First-principles data

With HSEsol, we obtain for HgZn6O7 (space group R3) a cell volume V (hexagonal axes, 42 atoms) of 512.0 Å³ and a volume per atom of 12.19 Å³.
With DFT-PBE, we obtain for zinc-blende CdTe (space group F-43m) a cell volume V of 290.1 Å³, a number of formula units Z of 4 and a volume per atom of 36.26 Å³.
Calculations on Ba2La2AgAuSe2Te4 (space group Amm2) with DFT-PBEsol yield a cell volume V (24 atoms) of 732.6 Å³.
With DFT-r2SCAN, we obtain for Rb4OCl2 (space group I4/mmm) a cell volume V (14 atoms) of 481.0 Å³.
With r2SCAN+rVV10, we obtain for K3BiPu2Se6 (space group C2/m) a cell volume V (Z = 2) of 720.7 Å³ and a volume per atom of 30.03 Å³.
Calculations on AuCuPtSn (space group F-43m) with SevenNet-l3i5 (machine-learned potential) yield a cell volume V (Z = 4) of 272.4 Å³.
With DFT-r2SCAN, we obtain for ErInO3 (space group Ibca) a cell volume V (Z = 16) of 1099 Å³ and a volume per atom of 13.74 Å³.
Calculations on Ba2ZrTiO6 (space group P4/mmm) with PET-OMat-S+D3(BJ) (machine-learned potential) yield a cell volume V (10 atoms) of 138.8 Å³ and a volume per atom of 13.88 Å³.
With DFT-r2SCAN, we obtain for YRu4Ge6 (space group I-42m) a cell volume V of 381.7 Å³ and a number of formula units Z of 2.
Calculations on KLa2MnO5 (space group Immm) with DFT-HSE06 yield a cell volume V (Z = 2) of 274.1 Å³.
With DFT-r2SCAN, we obtain for Rb2Mg2Si2O7 (space group P-31m) a cell volume V of 154.6 Å³, a number of atoms in the cell of 13 and a volume per atom of 11.89 Å³.
With DFT-r2SCAN, we obtain for Sc2Os3Al (space group P63/mmc) a cell volume V of 197.6 Å³ and a number of formula units Z of 2.
With DFT-r2SCAN, we obtain for Na6ZnSn2 (space group C2/m) a cell volume V of 502.2 Å³ and a number of atoms in the cell of 18.
Calculations on Cs2SrMn2F8 (space group R-3m) with PBE+U yield a cell volume V (hexagonal axes, Z = 3) of 830.7 Å³.
Calculations on zinc metastannate (space group I4/mcm) with DFT-HSE06 yield a cell volume V (20 atoms) of 234.3 Å³ and a volume per atom of 11.71 Å³.
With rigid-ion Morse (force field), we obtain for titanium orthosilicate (space group C2) a cell volume V (24 atoms) of 480.3 Å³.